Simulation summary

[PET-OMAD-S (machine-learned potential)] η-AuSn₄ [Ccce, no. 68]: volume of the conventional unit cell = 496.0 Å³, number of atoms in the cell = 20
[DFT (r2SCAN)] Ir2HgGa [Fm-3m]: unit cell volume (16 atoms) = 250.4 Å³
[MACE-MPA-0 (machine-learned potential)] trinickel silicide [Pm3̄m, no. 221]: unit cell volume = 43.08 Å³, number of atoms in the cell = 4, volume per atom = 10.77 Å³
[EAM (force field)] FePtNi₂ [F222, no. 22]: unit cell volume (Z = 4) = 185.8 Å³
[DFT (r2SCAN)] Y₃Pd₆Al₂ [Im3̄m, no. 229]: conventional cell volume = 838.2 Å³, number of atoms in the cell = 44, volume per atom = 19.05 Å³
[hybrid DFT (HSE06)] LaNiAl [C2/m, no. 12]: unit cell volume (Z = 4) = 250.4 Å³
[DFT (r2SCAN)] Ti₂AlN [R3̄m, no. 166]: conventional cell volume (hexagonal axes, 12 atoms) = 158.1 Å³
[MACE-MPA-0 (machine-learned potential)] LuTl₃ [Pm3̄m, no. 221]: unit cell volume (4 atoms) = 105.7 Å³
[MACE-MPA-0 (machine-learned potential)] CoNi₂Si₄ [R3̄m, no. 166]: cell volume V (hexagonal axes, Z = 3) = 273.6 Å³
[DFT (r2SCAN)] Fe₃InSnS₂ [R3̄m, no. 166]: unit cell volume (hexagonal axes, Z = 3) = 355.9 Å³, volume per atom = 16.95 Å³
[SevenNet-l3i5 (machine-learned potential)] Li₂AlGa₂As [P3m1, no. 156]: cell volume = 109.4 Å³, number of atoms in the cell = 6
[rVV10] TiSn₂S₂Se₄ [C2/m, no. 12]: cell volume V (Z = 2) = 442.9 Å³
[r²SCAN+rVV10] Hf₂MnFeIr₂Al₂ [P4̄m2, no. 115] (remark: doubtful): conventional cell volume = 121.6 Å³, number of atoms in the cell = 8
[PET-OMAD-S (machine-learned potential)] TaSi₂C₃ [P3m1, no. 156]: cell volume V (Z = 1) = 69.60 Å³, volume per atom = 11.60 Å³
[DFT (r2SCAN)] Na₄Hg₃Sn [R3̄m, no. 166]: volume of the conventional unit cell (hexagonal axes) = 1135 Å³, number of formula units Z = 6
[vdW-DF3-opt2] Pb₃Ta₂S₄ [P3̄m1, no. 164]: unit cell volume (9 atoms) = 202.4 Å³
[DFT (r2SCAN)] Nb2S [C2/m]: unit cell volume = 423.8 Å³, number of formula units Z = 8
[DFT (r2SCAN)] aluminum telluride [Cmc2₁, no. 36]: unit-cell volume (20 atoms) = 656.8 Å³
[DFT (r2SCAN)] Pd₂AuSi₄ [R3̄m, no. 166]: unit cell volume (hexagonal axes, 21 atoms) = 343.4 Å³, volume per atom = 16.35 Å³
[DFT (PBEsol)] V₄Fe₂NiPtSn₄ [I4̄, no. 82]: unit cell volume = 397.6 Å³, number of formula units Z = 2
[r²SCAN+D3(BJ)] In₃Al₂P₅ [Imm2, no. 44]: unit cell volume = 463.5 Å³, number of formula units Z = 2, volume per atom = 23.18 Å³
[r²SCAN+U+rVV10] KFeCl4 [C2]: cell volume (Z = 4) = 660.0 Å³
[HSE12s] SrY2O4 [Pnma]: cell volume V (Z = 4) = 404.1 Å³
[DFT-LDA] wurtzite CdSe [P63mc]: unit cell volume (4 atoms) = 109.4 Å³, volume per atom = 27.34 Å³
[rigid-ion Morse (force field)] SnSiGeO₆ [P1, no. 1]: unit-cell volume (Z = 1) = 145.9 Å³
[r²SCAN0] CsNa2As [Fm-3m]: volume of the conventional unit cell (Z = 4) = 449.4 Å³
[r²SCAN+rVV10] YCCl [C2/m, no. 12]: unit-cell volume (Z = 4) = 236.2 Å³
[DFT (PBEsol)] MgAl₁₀O₁₆ [R3m, no. 160]: unit cell volume (hexagonal axes) = 758.1 Å³, number of atoms in the cell = 81, volume per atom = 9.360 Å³
[DFT (r2SCAN)] fcc calcium [Fm3̄m, no. 225]: volume of the unit cell = 172.1 Å³, number of atoms in the cell = 4
[r²SCAN+rVV10] Ca₂Hf₇O₁₆ [R3̄, no. 148]: conventional cell volume (hexagonal axes) = 906.8 Å³, number of atoms in the cell = 75
[DFT (r2SCAN)] Sc₂CoSiGe [C2/m, no. 12]: volume of the unit cell = 326.7 Å³, number of atoms in the cell = 20
[HSE06+D3] beta-gallium(II) sulfide [P6₃/mmc, no. 194]: unit-cell volume = 175.7 Å³, number of formula units Z = 4